Computed values

Q: What does RPBE+D3 give for rhombohedral InGaAl2O6 [R3, No. 146]?
A: The volume of the unit cell (hexagonal axes) is 301.8 Å³, the number of formula units Z is 3 and the volume per atom is 10.06 Å³.

Q: What does r²SCAN give for tetragonal MgCdZn2Te4 [I-42m, No. 121]?
A: The volume of the unit cell is 503.2 Å³, the number of formula units Z is 2 and the volume per atom is 31.45 Å³.

Q: What does LDA give for trigonal W2ZrS5Te [P3m1, No. 156]?
A: The volume of the unit cell (Z = 1) is 173.6 Å³ and the volume per atom is 19.29 Å³.

Task: estimate the MACE-MPA-0 (machine-learned potential) result for cubic NiO2 [Fd-3m, No. 227].
Answer: volume of the unit cell 501.2 Å³ and number of formula units Z 16

Q: What does r²SCAN give for tetragonal LiBaN [P4_2/mmc, No. 131]?
A: The volume of the unit cell is 123.5 Å³ and the number of formula units Z is 2.

Q: What does r2SCAN+rVV10+SOC give for monoclinic K2BaSrI6 [C2/m, No. 12]?
A: The volume of the unit cell is 891.3 Å³, the number of atoms in the cell is 20 and the volume per atom is 44.57 Å³.

Q: What does r²SCAN give for Lu3UN4 [I4/mmm]?
A: The volume of the unit cell (16 atoms) is 217.9 Å³.

Task: estimate the r²SCAN result for orthorhombic Na4FeO3 [Cmc2_1, No. 36].
Answer: volume of the unit cell 508.8 Å³ and number of formula units Z 4

Task: estimate the PBE+D3(BJ) result for rhombohedral MoW3S8 [R3m, No. 160].
Answer: volume of the unit cell (hexagonal axes, 36 atoms) 623.6 Å³ and volume per atom 17.32 Å³

Q: What does HSE give for Mg2LaTaO6 [R-3]?
A: The volume of the unit cell (hexagonal axes, 30 atoms) is 383.6 Å³.

Q: What does r²SCAN give for Mg5SeS4 [R-3m]?
A: The volume of the unit cell (hexagonal axes, 30 atoms) is 545.1 Å³ and the volume per atom is 18.17 Å³.

Task: estimate the r2SCAN+rVV10 result for cubic Cs2KAmCl6 [Fm-3m, No. 225].
Answer: volume of the unit cell (40 atoms) 1408 Å³ and volume per atom 35.21 Å³

Task: estimate the MS1 result for orthorhombic La2AgCu [Amm2, No. 38].
Answer: volume of the unit cell (8 atoms) 212.7 Å³

Task: estimate the r2SCAN+D3(BJ) result for rhombohedral MgCdHg3S5 [R3m, No. 160].
Answer: volume of the unit cell (hexagonal axes, 30 atoms) 744.5 Å³

Task: estimate the PET-OMat-S (machine-learned potential) result for triclinic Hf2TiVO8 [P-1, No. 2].
Answer: volume of the unit cell (Z = 1) 139.1 Å³ and volume per atom 11.59 Å³

Task: estimate the MACE-MPA-0 (machine-learned potential) result for orthorhombic Ta2CS [Amm2, No. 38].
Answer: volume of the unit cell 343.2 Å³, number of formula units Z 6 and volume per atom 14.30 Å³

Task: estimate the GGA-PBEsol result for SrYSb [I4/mmm].
Answer: volume of the unit cell 384.0 Å³ and number of formula units Z 4

Task: estimate the PET-OMat-S (machine-learned potential) result for Ti4CdCu [Pmmn].
Answer: volume of the unit cell (12 atoms) 203.9 Å³

Task: estimate the vdW-DF-cx result for SiCl4 [I-43m].
Answer: volume of the unit cell 342.6 Å³ and number of formula units Z 2

Task: estimate the GGA-PBEsol result for MgTiO3 [R3m].
Answer: volume of the unit cell (hexagonal axes, Z = 3) 173.9 Å³

Task: estimate the GGA-PBEsol result for rhombohedral BaTaP2 [R-3m, No. 166].
Answer: volume of the unit cell (hexagonal axes) 258.4 Å³ and number of atoms in the cell 12

Q: What does GGA-PBEsol give for Pt6ZnGa5 [P-62m]?
A: The volume of the unit cell (Z = 1) is 199.1 Å³.

Task: estimate the GGA-PBEsol result for cubic Cs2NaFeF6 [Fm-3m, No. 225].
Answer: volume of the unit cell (40 atoms) 658.6 Å³ and volume per atom 16.46 Å³

Task: estimate the optB88-vdW result for rock salt RbBr [Fm-3m, No. 225].
Answer: volume of the unit cell (8 atoms) 323.2 Å³

Task: estimate the GGA-PBEsol result for monoclinic LaLuO2F2 [P2/c, No. 13].
Answer: volume of the unit cell (Z = 2) 177.0 Å³

Q: What does r2SCAN+rVV10 give for LuHf3NiIr3Bi4 [R3m]?
A: The volume of the unit cell (hexagonal axes, 36 atoms) is 780.8 Å³ and the volume per atom is 21.69 Å³.

Q: What does r2SCAN+rVV10 give for monoclinic NaMnGe2O6 [C2/c, No. 15]?
A: The volume of the unit cell is 456.4 Å³, the number of atoms in the cell is 40 and the volume per atom is 11.41 Å³.

Task: estimate the r²SCAN result for CsScS2 [P63/mmc].
Answer: volume of the unit cell (8 atoms) 207.1 Å³

Q: What does r²SCAN give for orthorhombic Rb2NiP2 [Imma, No. 74]?
A: The volume of the unit cell (Z = 4) is 854.4 Å³ and the volume per atom is 42.72 Å³.

Task: estimate the PBEsol+D3(BJ)-ATM result for cubic LuB12 [Fm-3m, No. 225].
Answer: volume of the unit cell 401.6 Å³ and number of atoms in the cell 52

Task: estimate the r²SCAN result for orthorhombic ScRhO3 [Ibca, No. 73].
Answer: volume of the unit cell (Z = 16) 909.6 Å³

Q: What does r2SCAN+U+rVV10 give for Cs2SrMnCl6 [Fm-3m]?
A: The volume of the unit cell is 1217 Å³ and the number of atoms in the cell is 40.